Within DFT (r2SCAN), KNaIn2Si2 (P4mm) is found to have a unit cell volume (6 atoms) of 160.3 Å³.
KCa2InBr6 (R3) was studied in DFT (LDA), where its unit cell volume (hexagonal axes) equals 955.8 Å³ and its number of atoms in the cell equals 30.